Computed values

Cu6LaNi6 (space group #71)
functional: r2SCAN
enthalpy of formation: -0.06 eV per atom

AgAsRb2 (space group #63)
functional: r2SCAN
enthalpy of formation: -0.47 eV per atom

graţianite (Bi2MnS4), FM
functional: r2SCAN
enthalpy of formation: -0.63 eV per atom

CuPSiTi (space group #129)
functional: rMS-RPBEl
remark: doubtful: it includes the strain energy of another functional's geometry
enthalpy of formation: -0.56 eV per atom